Q: What does r2SCAN+rVV10 give for Tl2ScCl5 in Cmcm?
A: The occupation n_6s per Tl atom is 1.9, the Tl 6s-band center vs. VBM (occupied states) is -3.27 eV, the occupation n_6p per Tl atom is 0.7, the occupation n_3d per Sc atom is 1.5, the occupation n_3p per Cl atom is 5.5 and the Cl 3p-band center vs. VBM (occupied states) is -2.13 eV.

Q: What does DFT (r2SCAN) give for Na2SnP2O8 in P-3?
A: The occupation n_2p per O atom is 5.1 and the O 2p-band center vs. VBM (occupied states) is -2.51 eV.

Q: What does r2SCAN+rVV10 give for C7H13InO2 in P-1?
A: The occupation n_2p per C atom is 3.0, the C 2p-band center vs. VBM (occupied states) is -4.29 eV, the occupation n_2p per O atom is 4.6 and the O 2p-band center vs. VBM (occupied states) is -3.79 eV.

Q: What does r2SCAN+U give for NpYLaO6 in P-31c?
A: The occupation n_6d per Np atom is 1.6, the Np 6d-band center vs. VBM (occupied states) is -3.10 eV, the occupation n_5f per Np atom is 3.5, the Np 5f-band center vs. VBM (occupied states) is -1.34 eV, the occupation n_2p per O atom is 4.7 and the O 2p-band center vs. VBM (occupied states) is -1.94 eV.

Task: estimate the r2SCAN+rVV10 result for AgNa3Cl6 in P2_1/c.
Answer: occupation n_4d per Ag atom 9.3, Ag 4d-band center vs. VBM (occupied states) -4.06 eV, occupation n_3p per Cl atom 5.6 and Cl 3p-band center vs. VBM (occupied states) -1.62 eV

Q: What does r2SCAN+U give for Ni3(AsO4)2 (trinickel bis(arsenate)) in P-1?
A: The occupation n_2p per O atom is 5.1 and the O 2p-band center vs. VBM (occupied states) is -3.11 eV.

Q: What does DFT (r2SCAN) give for Ir2Se3 (iridium sesquiselenide) in R-3c?
A: The occupation n_5d per Ir atom is 7.7, the Ir 5d-band center vs. VBM (occupied states) is -2.90 eV, the occupation n_4p per Se atom is 4.3 and the Se 4p-band center vs. VBM (occupied states) is -4.35 eV.

Q: What does DFT (r2SCAN) give for ZnRh4MgSc2 in R-3m?
A: The occupation n_3d per Sc atom is 1.8, the occupied Sc 3d band center relative to the Fermi level is -2.43 eV, the occupation n_4d per Rh atom is 8.6, the occupied Rh 4d band center relative to the Fermi level is -2.20 eV, the occupation n_3d per Zn atom is 10 and the occupied Zn 3d band center relative to the Fermi level is -6.77 eV.